First-principles data

| compound | symmetry | theory | remark | result |
|---|---|---|---|---|
| TbPt2Si2 | I4/mmm | DFT (r2SCAN) | 4f levels left out | distance to the convex hull 74 meV/atom; Fermi-level density of states 0.52 per eV per atom; band-structure Sommerfeld coefficient γ_band 6.15 mJ/(mol K²); density 11.75 g/cm^3; ΔH_f (incl. SOC) -1.080 eV per atom |
| Ir₄Zn | I4/m, #87 | DFT (r2SCAN) | - | distance to the convex hull 29 meV/atom; E_coh per atom 6.06 eV per atom; Fermi-level density of states 0.49 per eV per atom; band-structure Sommerfeld coefficient γ_band 5.80 mJ/(mol K²); density 19.73 g/cm^3; ΔH_f (incl. SOC) -0.066 eV per atom |
| Fe₅Rh₃ | Im3̄m, #229 | DFT (r2SCAN) | - | distance to the convex hull 0.0 meV/atom; E_coh per atom 5.17 eV per atom; Fermi-level density of states 0.27 per eV per atom; band-structure Sommerfeld coefficient γ_band 5.12 mJ/(mol K²); density 9.35 g/cm^3 |
| LaMg4Ag2 | Cmmm | DFT (r2SCAN) | - | distance to the convex hull 36 meV/atom; E_coh per atom 2.54 eV per atom; Fermi-level density of states 0.56 per eV per atom; band-structure Sommerfeld coefficient γ_band 9.31 mJ/(mol K²); density 4.54 g/cm^3 |
| Y₅GaBi₂ | Pbam, #55 | r2SCAN+rVV10 | - | distance to the convex hull 44 meV/atom; E_coh per atom 4.52 eV per atom; Fermi-level density of states 0.60 per eV per atom; band-structure Sommerfeld coefficient γ_band 11.28 mJ/(mol K²); density 6.81 g/cm^3; ΔH_f (incl. SOC) -0.770 eV per atom |
| Ba₂LaCu₂CoO₇ | Pmmm, #47 | DFT (r2SCAN) | - | distance to the convex hull 26 meV/atom; E_coh per atom 5.23 eV per atom; Fermi-level density of states 0.17 per eV per atom; band-structure Sommerfeld coefficient γ_band 5.3 mJ/(mol K²); density 6.54 g/cm^3 |
| NiPd3 | Pm-3m | DFT (r2SCAN) | - | distance to the convex hull 51 meV/atom; E_coh per atom 4.21 eV per atom; Fermi-level density of states 1.29 per eV per atom; band-structure Sommerfeld coefficient γ_band 12.12 mJ/(mol K²); density 11.2 g/cm^3 |
| Sr₃IrCu | Pmmn, #59 | DFT (r2SCAN) | - | distance to the convex hull 72 meV/atom; E_coh per atom 3.40 eV per atom; Fermi-level density of states 0.27 per eV per atom; band-structure Sommerfeld coefficient γ_band 3.20 mJ/(mol K²); density 5.66 g/cm^3; ΔH_f (incl. SOC) -0.100 eV per atom |
| YNiZn₄ | P6̄m2, #187 | DFT (r2SCAN) | - | distance to the convex hull 6 meV/atom; E_coh per atom 2.82 eV per atom; Fermi-level density of states 0.51 per eV per atom; band-structure Sommerfeld coefficient γ_band 7.26 mJ/(mol K²); density 7.19 g/cm^3 |
| VCrFeAl | F4̄3m, #216 | DFT (r2SCAN) | - | distance to the convex hull 58 meV/atom; E_coh per atom 4.27 eV per atom; Fermi-level density of states 0.75 per eV per atom; band-structure Sommerfeld coefficient γ_band 7.04 mJ/(mol K²); density 6.20 g/cm^3 |
| Ba₂Sc₂Bi₂As | I4/mmm, #139 | r2SCAN+rVV10 | - | distance to the convex hull 66 meV/atom; E_coh per atom 4.15 eV per atom; Fermi-level density of states 0.87 per eV per atom; band-structure Sommerfeld coefficient γ_band 14.28 mJ/(mol K²); density 6.16 g/cm^3; ΔH_f (incl. SOC) -1.132 eV per atom |
| ZrCo₂GaAl₄ | I4/mmm, #139 | DFT (r2SCAN) | - | distance to the convex hull 8 meV/atom; E_coh per atom 4.58 eV per atom; Fermi-level density of states 0.36 per eV per atom; band-structure Sommerfeld coefficient γ_band 6.72 mJ/(mol K²); density 5.61 g/cm^3 |
| Li₁₃Cd₃ | Amm2, #38 | DFT (r2SCAN) | - | distance to the convex hull 12 meV/atom; E_coh per atom 1.60 eV per atom; Fermi-level density of states 0.39 per eV per atom; band-structure Sommerfeld coefficient γ_band 14.6 mJ/(mol K²); density 2.34 g/cm^3 |
| Rh₅PdSn₃ | P6₃/mcm, #193 | DFT (r2SCAN) | - | distance to the convex hull 37 meV/atom; E_coh per atom 4.93 eV per atom; Fermi-level density of states 0.85 per eV per atom; band-structure Sommerfeld coefficient γ_band 18.09 mJ/(mol K²); density 11.29 g/cm^3; ΔH_f (incl. SOC) -0.362 eV per atom |
| Y2Cu2Zn | P4/mbm | DFT (r2SCAN) | - | distance to the convex hull 51 meV/atom; E_coh per atom 3.76 eV per atom; Fermi-level density of states 0.86 per eV per atom; band-structure Sommerfeld coefficient γ_band 10.15 mJ/(mol K²); density 6.15 g/cm^3 |
| Sc4SiC2Bi | P-6m2 | DFT (r2SCAN) | - | distance to the convex hull 47 meV/atom; E_coh per atom 5.50 eV per atom; Fermi-level density of states 0.30 per eV per atom; band-structure Sommerfeld coefficient γ_band 5.76 mJ/(mol K²); density 5.19 g/cm^3; ΔH_f (incl. SOC) -0.702 eV per atom |
| Mg4AuBi | Pmc21 | DFT (r2SCAN) | - | distance to the convex hull 48 meV/atom; E_coh per atom 2.45 eV per atom; Fermi-level density of states 0.23 per eV per atom; band-structure Sommerfeld coefficient γ_band 3.24 mJ/(mol K²); density 6.19 g/cm^3; ΔH_f (incl. SOC) -0.361 eV per atom |
| Y3MnB7 | Cmcm | DFT (r2SCAN) | - | distance to the convex hull 0.0 meV/atom; E_coh per atom 5.99 eV per atom; Fermi-level density of states 0.20 per eV per atom; band-structure Sommerfeld coefficient γ_band 5.3 mJ/(mol K²); density 5.23 g/cm^3 |
| Mg₂Rh₄Zn₂B | I4/mmm, #139 | DFT (r2SCAN) | - | distance to the convex hull 74 meV/atom; E_coh per atom 4.29 eV per atom; Fermi-level density of states 0.28 per eV per atom; band-structure Sommerfeld coefficient γ_band 6.03 mJ/(mol K²); density 8.14 g/cm^3 |
| MgZn₂Ga₅ | Immm, #71 | DFT (r2SCAN) | - | distance to the convex hull 118 meV/atom; E_coh per atom 2.30 eV per atom; Fermi-level density of states 0.29 per eV per atom; band-structure Sommerfeld coefficient γ_band 5.52 mJ/(mol K²); density 5.85 g/cm^3 |
| Ca₂Ni₃ZnSi₄ | P4̄m2, #115 | DFT (r2SCAN) | - | distance to the convex hull 26 meV/atom; E_coh per atom 4.39 eV per atom; Fermi-level density of states 0.43 per eV per atom; band-structure Sommerfeld coefficient γ_band 10.1 mJ/(mol K²); density 4.67 g/cm^3 |
| RbCl₈ | C2/m, #12 | r2SCAN+rVV10 | - | distance to the convex hull 70 meV/atom; E_coh per atom 1.88 eV per atom; Fermi-level density of states 0.09 per eV per atom; band-structure Sommerfeld coefficient γ_band 1.89 mJ/(mol K²); density 2.46 g/cm^3 |
| SrPdPtAl₅ | Imm2, #44 | DFT (r2SCAN) | - | distance to the convex hull 12 meV/atom; E_coh per atom 4.46 eV per atom; Fermi-level density of states 0.29 per eV per atom; band-structure Sommerfeld coefficient γ_band 5.36 mJ/(mol K²); density 5.74 g/cm^3; ΔH_f (incl. SOC) -0.760 eV per atom |
| Sr₂Au₄InSi₃ | P4̄m2, #115 | DFT (r2SCAN) | - | distance to the convex hull 36 meV/atom; E_coh per atom 3.89 eV per atom; Fermi-level density of states 0.37 per eV per atom; band-structure Sommerfeld coefficient γ_band 8.7 mJ/(mol K²); density 9.16 g/cm^3; ΔH_f (incl. SOC) -0.547 eV per atom |